First-principles data

compound & symmetry & method & net magnetic moment per formula unit [μB] \\
\hline
TiMnCo4Si2 & P4/mmm & DFT (PBE) & 7.00 \\
W₂Ni₂O₉ & Cmc2₁, #36 & r²SCAN+U & 0.00 \\